According to r2SCAN+U, tetragonal Li2WF6 (P42/mnm, no. 136) has an average atomic basin volume of lithium from Bader analysis of 3.0 Å^3, an average atomic basin volume of tungsten from Bader analysis of 11.3 Å^3 and an average atomic basin volume of fluorine from Bader analysis of 13.8 Å^3. According to DFT-r2SCAN, orthorhombic La2PdSi3 (Fmmm, no. 69) has an average atomic basin volume of lanthanum from Bader analysis of 22.4 Å^3, an average atomic basin volume of palladium from Bader analysis of 23.6 Å^3 and an average atomic basin volume of silicon from Bader analysis of 21.4 Å^3.